Computed values

Crystal & Symmetry & Method & Result \\
\hline
GdHfN₇₁W₃ & P1, no. 1 & r2SCAN+rVV10 & magnetic moment 0.00 μB per atom \\
CaNiO₄Sc & P2₁2₁2₁, no. 19 & r2SCAN+U & formation energy -2.67 eV per atom \\